We ran BEEF-vdW on Hf₂Rh (space group I4/mmm, #139) and found that its volume of the unit cell is 113.6 Å³ and its number of formula units Z is 2. When GaSc₃InN₅ (space group Imm2, #44) is calculated with GGA-PBEsol, the cell volume is 222.4 Å³ and the number of formula units Z is 2. We ran MACE-MPA-0 (machine-learned potential) on GeSi₃ (space group Pm, #6) and found that its cell volume is 252.8 Å³ and its number of atoms in the cell is 12. We ran r²SCAN+rVV10 on C₁₄H₂₈N₂O₆ (space group P-1, #2) and found that its unit cell volume (Z = 1) is 389.0 Å³. When Cd₄Se₃Te (space group P3m1, #156) is calculated with bond-order (force field), the conventional cell volume (8 atoms) is 232.4 Å³. We ran r²SCAN on ScNi5Al4 (space group P4/mmm) and found that its unit cell volume is 124.6 Å³ and its number of atoms in the cell is 10. When CsGdS₂ (space group R-3m, #166) is calculated with GGA-PBE, the cell volume (hexagonal axes) is 361.7 Å³ and the number of atoms in the cell is 12. We ran r²SCAN on Ba₂GaVO₆ (space group Fm-3m, #225) and found that its cell volume (40 atoms) is 492.5 Å³. When WCo₂ (space group Fd-3m, #227) is calculated with GGA-PBE (remark: doubtful), the conventional cell volume (Z = 8) is 286.9 Å³ and the volume per atom is 11.95 Å³. We ran r²SCAN on cadmium pyroantimonate (Cd₂Sb₂O₇) (space group Fd-3m, #227) and found that its unit cell volume (Z = 8) is 1092 Å³ and its volume per atom is 12.41 Å³. We ran r²SCAN on BaZnSe2 (space group P42/m) and found that its unit-cell volume (8 atoms) is 286.1 Å³. When La₂Mn₃IrSi₄ (space group P-4m2, #115) is calculated with r²SCAN, the unit cell volume (Z = 1) is 181.9 Å³ and the volume per atom is 18.19 Å³.